Formula & Symmetry & Method & Cell volume per atom [A^3/atom] \\
\hline
TaCrB2 & Amm2 & r2SCAN & 9.8 \\